Simulation summary

compound  symmetry  theory  bulk modulus K [GPa]
SrIn₂S₄  I422, #97  DFT (LDA)  41